crystal, space group, functional, result
LuMnRh2, Pmmm, DFT (PBEsol), conventional cell volume 63.38 Å³; number of formula units Z 1; volume per atom 15.84 Å³
Y4AuC2S, P-6m2, DFT (r2SCAN), unit-cell volume 158.7 Å³; number of atoms in the cell 8
PdAuZn, I4mm, DFT (r2SCAN), cell volume (6 atoms) 91.19 Å³
DyCu3Mn4O12, Im-3, DFT (r2SCAN), volume of the conventional unit cell 378.0 Å³; number of formula units Z 2; volume per atom 9.450 Å³
CeGa4, Imma, DFT (r2SCAN), volume of the conventional unit cell (Z = 4) 394.6 Å³
Sr2N (strontium subnitride), R-3m, rev-vdW-DF2, "unit cell volume (hexagonal axes, Z = 3) 260.4 Å³"
IrRh2Al3, Cmmm, DFT (PBE), unit cell volume (12 atoms) 163.0 Å³
AgNbMoO6, Ima2, DFT (r2SCAN), volume of the unit cell (36 atoms) 571.7 Å³
FeNiSi2, P21, DFT (r2SCAN), unit-cell volume (Z = 2) 86.08 Å³
Li2CrHO2, Imm2, DFT (r2SCAN), volume of the unit cell (12 atoms) 98.16 Å³
CsAg2F5, Cmmm, DFT (r2SCAN), unit cell volume 272.2 Å³; number of atoms in the cell 16
Sr4GeN4, C2/c, DFT (r2SCAN), conventional cell volume 654.1 Å³; number of atoms in the cell 36; volume per atom 18.17 Å³
Ba3SrPt4Ni4, Pmm2, DFT (r2SCAN), volume of the unit cell 231.4 Å³; number of formula units Z 1
Gd8Lu4Al17Si3O45N3, P1, DFT (r2SCAN), unit-cell volume (Z = 1) 868.8 Å³; volume per atom 10.86 Å³
TiIrO4, Cmmm, MACE-MPA-0 (machine-learned potential), cell volume V 133.1 Å³; number of atoms in the cell 12
AgS, C2/c, DFT (PBEsol), cell volume V 152.0 Å³; number of atoms in the cell 8